crystal	symmetry	method	remark	result
AuCuCoSn	P3m1	GGA-PBEsol	-	cell volume V (Z = 1) 66.38 Å³
VFe₂Pt₉	P4/mmm	GGA-PBEsol	-	cell volume V 172.8 Å³; number of atoms in the cell 12; volume per atom 14.40 Å³
In₃BP₃As	Amm2	GFN1-xTB (tight binding)	-	cell volume V (Z = 2) 363.3 Å³
Mn₃SnAs₄O₁₆	Pm	PBE+U	-	cell volume V (Z = 1) 332.6 Å³
3R-InSe	-	SevenNet-0+D3(BJ) (machine-learned potential)	-	cell volume V (hexagonal axes) 357.2 Å³; number of atoms in the cell 12
HfSn₃O₈	Cmmm	GGA-PBEsol	-	cell volume V (Z = 2) 261.4 Å³
Pb2SnTiO6	Pmm2	GGA-PBEsol	-	cell volume V (Z = 1) 131.4 Å³; volume per atom 13.14 Å³
Lu3(BO3)(CO3)3	R-3c	r²SCAN	-	cell volume V (hexagonal axes, Z = 6) 1409 Å³
NiCN2	Cmcm	SevenNet-l3i5 (machine-learned potential)	-	cell volume V (16 atoms) 156.4 Å³
Al2Ti	Immm	rVV10	-	cell volume V (Z = 2) 97.83 Å³; volume per atom 16.31 Å³
Ti₆PtAg	Pm-3	r²SCAN	-	cell volume V (Z = 1) 130.1 Å³
TiHfCN	R3m	LDA	-	cell volume V (hexagonal axes, Z = 3) 126.3 Å³
Hf2ZrGeO8	C2/m	MACE-MPA-0 (machine-learned potential)	-	cell volume V (24 atoms) 258.5 Å³
rock-salt SnP	-	r²SCAN	-	cell volume V (8 atoms) 171.0 Å³
Ti₂PtNiGe₂	R3m	TPSS	-	cell volume V (hexagonal axes, Z = 3) 293.0 Å³
CuAs2Se	P3m1	rVV10	-	cell volume V (Z = 1) 90.01 Å³
Ca₆Pt₅	Immm	r²SCAN	-	cell volume V (22 atoms) 500.9 Å³
Pt₉Ag₁₇Si	R3m	r²SCAN	-	cell volume V (hexagonal axes) 1328 Å³; number of formula units Z 3
MnBi₂	Pnnm	GGA-PBEsol	not the ground state	cell volume V (6 atoms) 148.9 Å³
LaAu₂Sn	P6₃/mmc	r²SCAN	-	cell volume V (Z = 2) 193.3 Å³; volume per atom 24.16 Å³
Sr₂GaGe	Amm2	r²SCAN	-	cell volume V (8 atoms) 238.9 Å³
Sn₂ZnSSe₂	P3m1	GGA-PBEsol	-	cell volume V (12 atoms) 354.5 Å³
MgZr₂Ti	P4/mmm	LAK	-	cell volume V 90.21 Å³; number of atoms in the cell 4
SrTh₁₃RuS₁₃	R3	r²SCAN+rVV10	-	cell volume V (hexagonal axes) 1986 Å³; number of formula units Z 3; volume per atom 23.64 Å³